Calculated properties

Compound & Space group & System & Functional & Remark & Result \\
\hline
rhombohedral Cu$_3$K$_3$P$_2$ & R$\bar{3}$m, #166 & electrons as charge carriers & r2SCAN + spin-orbit coupling & - & maximum power factor divided by relaxation time at room temperature 13 ×10¹⁰ W/(m K² s); maximum power factor divided by relaxation time at 600 K 42 ×10¹⁰ W/(m K² s); maximum power factor divided by relaxation time at 900 K 72 ×10¹⁰ W/(m K² s) \\
silicon(110)/copper gallium sulfide (110) heterojunction & - & - & r2SCAN+rVV10 with HSE06 band edges & - & valence-band edge of Si above that of CuGaS$_2$ 0.891 eV; conduction-band edge of Si above that of CuGaS$_2$ -0.177 eV \\
triclinic PtSi$_3$As$_2$ & P1, #1 & - & r2SCAN + spin-orbit coupling & The undoped crystal's own electrons and holes change the coefficient by 10 μV/K or more up to 10¹⁸ per cm³ at 600 K and up to 10¹⁹ at 900 K, and the second set's often at heavier doping and lower temperature too. Those values, of which some even have their sign reversed, hang on the gap, and on giving electrons and holes the same relaxation time. r2SCAN usually makes a gap too narrow. HSE06 gives these bands a gap of 0.76 eV & Seebeck coefficient α (undoped, direction of maximum σ, T = 600 K) -286 μV/K; Seebeck coefficient α (undoped, direction of maximum σ, T = 900 K) -228 μV/K; thermoelectric power of the undoped crystal along its second-best conducting axis at 600 K 137 μV/K \\
Sc3ZrSn & P21/m & - & r2SCAN meta-GGA & - & largest spin magnetic moment in an atom-centered sphere 0.31 μ_B \\
Zr3Pd2NiAl3 & P-62m & +0.5% uniaxial strain along [11-20] & TASK & - & average DOS within approximately ±0.2 eV of the Fermi level 0.317 states/eV per atom \\
tetragonal BeMgSi$_2$As$_4$ & I$\bar{4}$, #82 & (001) biaxial strain, ε$_∥$ = -3%, ε$_⊥$ = 0 & r2SCAN meta-GGA & - & hole effective mass m$_h$* harmonically averaged over directions 0.280 m_e; E(ε) − E(0) 21.26 meV/atom; half-trace of the in-plane stress tensor (compression negative) -5.682 GPa \\
Lu4Sb2BiAs & R3m & R3m order with 30% unlike pairs & PET-OMAD-S (machine-learned potential) & doubtful: it relaxed to a cell whose proportions differ from the given one's by over 8% & cell volume per atom 26.6 Å³/atom \\
trigonal AlIn$_2$P$_2$As & P$\bar{3}$m1, #164 & - & GGA-PBEsol & - & lowest Γ-point phonon frequency excluding acoustic modes (imaginary reported as negative) 83.82 1/cm; phonon-limited basal-plane resistivity at room temperature 38.31 μΩ-cm; phonon-limited resistivity along the c axis at room temperature 40.08 μΩ-cm; λ$_e$-ph 0.880; electron mean free path at room temperature 3.694 nm \\
tetragonal CaIn$_2$F$_4$ & I4/mmm, #139 & - & M05-2X & - & calculated E$_{gap}$ 3.59 eV \\
rhombohedral W$_2$Ba$_3$O$_9$ & R$\bar{3}$c, #167 & K$_{\mathrm{Ba}}$ defect & r2SCAN with HSE06 band edges & - & (0/-) CTL above the VBM 1.20 eV; (0/-) CTL below the CBM 3.81 eV \\
Zn2Si2SbAs3 & C2 & at 600 K & r2SCAN meta-GGA & - & lattice thermal conductivity along the a axis within a single 100 nm grain 3.5 W/m-K; κ$_L$ ∥ b (within one 100 nm grain) 3.9 W/m-K; single-grain lattice thermal conductivity κ$_l$ (c axis, 100 nm grain) 4.0 W/m-K \\
rhombohedral BiLuBa$_2$O$_6$ & R$\bar{3}$, #148 & - & r2SCAN shifted to the HSE06 gap & - & direct optical absorption onset E$_{onset}$ at 1 μm⁻¹ 3.57 eV; calculated onset energy in excess of the band gap E$_g$ 0.19 eV; direct optical absorption onset E$_{onset}$ at 10 μm⁻¹ 4.04 eV; direct absorption coefficient at 589 nm 0.00 per μm; ideal solar conversion efficiency of a 0.5 micron thick PV cell without phonon-assisted absorption 1.0 % \\
triclinic C$_{20}$H$_{14}$I$_2$N$_4$O$_2$ & P$\bar{1}$, #2 & - & r2SCAN+rVV10 & - & energy separation between the two highest valence bands 0.00 eV \\
Hf2Co2Cu & Immm & - & r2SCAN meta-GGA & - & T$_{MFA}$ 350 K; paramagnetic Curie temperature θ$_p$ 312 K \\
C15 CaPd2 & Fd-3m & (110) surface, ending in half a plane of Pd over CaPd & r2SCAN meta-GGA & - & WF 3.77 eV \\
tetragonal ZnRh$_9$Mn$_2$ & P4/mmm, #123 & - & r2SCAN meta-GGA & - & net spin moment 0.00 μ_B/atom \\
titanium(10$\bar{1}$0)–tungsten diselenide monolayer interface & - & - & r2SCAN+rVV10 with HSE06 band edges & the sheet didn't stay whole; this method failed a lab check: a barrier's change between two contacts, against spectra & n-type barrier height 0.873 eV; p-type barrier height 0.876 eV \\
monoclinic TaLaBa$_2$O$_6$ & C2/m, #12 & - & HSE06 hybrid DFT & - & calculated E$_{gap}$ 5.11 eV \\
Ruddlesden–Popper TiLaNaO$_4$ & - & - & r2SCAN+U & - & formation enthalpy -3.26 eV per atom \\
orthorhombic Al$_3$Ga$_5$La$_2$ & Ibam, #72 & - & r2SCAN meta-GGA & - & absorption cross section per unit volume of a small sphere in water from 400 to 700 nm 11 μm²/μm³; absorption cross section per unit volume of a small sphere in water from 700 to 1350 nm 3.4 μm²/μm³ \\
tetragonal NpP$_2$S$_6$ & P4$_2$/m, #84 & - & r2SCAN+rVV10 & - & energy above the convex hull 10 meV/atom; cohesive energy (E$_{coh}$) 4.20 eV per atom; ρ$_{calc}$ 3.60 g/cc; formation energy with SOC -0.813 eV per atom \\
MnWS2Se2 & P-3m1 & - & PBEsol+DMFT & - & largest long-lived d-shell local moment in the paramagnetic state 2.872 μ_B; largest instantaneous d-shell moment m$_{inst}$ 3.157 μ_B \\
BaCaP4O12 & P21/c & at 300 K & r2SCAN meta-GGA & - & cutoff frequency for 90% of the phonon heat transport in 100 nm grains 471 1/cm \\
monoclinic Tl$_2$Cu$_2$Nb$_3$ & P2/m, #10 & - & r2SCAN meta-GGA & - & cell volume per atom 19.7 Å³/atom \\
DyCo3B2 & P6/mmm & - & r2SCAN meta-GGA & - & mean Bader atomic volume of dysprosium 13.9 Å^3; mean Bader atomic volume of cobalt 11.1 Å^3; mean Bader atomic volume of boron 8.4 Å^3 \\
BiTeCl & P63mc & at 600 K & r2SCAN+rVV10 & - & lattice thermal conductivity along the a axis within a single 100 nm grain 1.2 W/m-K; κ$_L$ ∥ b (within one 100 nm grain) 1.2 W/m-K; single-grain lattice thermal conductivity κ$_l$ (c axis, 100 nm grain) 0.31 W/m-K \\
tetragonal CdNi$_6$Ta & P4/mmm, #123 & using the TaNi$_6$In cell parameters & r2SCAN meta-GGA & - & bulk resistivity at room temperature 19.1 μΩ-cm \\
monoclinic In$_3$Tl$_2$CsI$_6$ & C2/m, #12 & - & r2SCAN+rVV10 & - & cell volume per atom 40.5 Å³/atom \\
tetragonal ZnMo$_4$Nb$_5$ & P4/mmm, #123 & - & r2SCAN meta-GGA & - & real permittivity ε′ at 633 nm -4.7; absorptive part ε$_2$ of the complex permittivity for 633 nm light 29 \\
CdI2-type silicon disulfide & - & freestanding sheet, 3-layer stack & rVV10 & - & average electron effective mass 0.29 m_e \\
cubic SnCoLa$_3$ & Pm$\bar{3}$m, #221 & under biaxial strain of +1.6% in the (111) plane & SevenNet-l3i5 (machine-learned potential) & - & E(ε) − E(0) 2.627 meV/atom; half-trace of the in-plane stress tensor (compression negative) 0.838 GPa \\
Mg2IrAl & P63/mmc & - & r2SCAN meta-GGA & - & absolute reflectance anisotropy between polarizations at 633 nm 13 points; ⟨ε$_2$^inter⟩ (λ = 800–2500 nm) 22.9; mean absorption cross section per unit volume of a small sphere in water at wavelengths from 700 to 1350 nm 9.9 μm² per μm³; mean absorption cross section per unit volume of a small sphere in water at wavelengths from 400 to 700 nm 17.0 μm² per μm³ \\